{"compound": "LuCuW2O8", "space_group": "P2/c", "method": "r2SCAN meta-GGA", "hull distance [meV per atom]": 5, "cohesion energy [eV/atom]": 6.36, "density [g cm⁻³]": 8.51, "SOC-corrected formation energy [eV/atom]": -2.439}
{"compound": "ClPrS", "space_group": "P21/c", "method": "r2SCAN+rVV10", "remark": "4f levels left out", "hull distance [meV per atom]": 14, "density [g cm⁻³]": 4.18}